Calculated properties

Compound  Symmetry  Functional  Result
Ag3VO4  C2/c  vdW-DF2  cell volume 524.2 Å³; number of formula units Z 4
chalcopyrite LiGaTe2  I-42d  r2SCAN meta-GGA  cell volume (Z = 4) 482.2 Å³